RuBr2Cl (Amm2, orthorhombic) | r²SCAN+rVV10 | magnetic moment on the ruthenium atom: 0.22 μ_B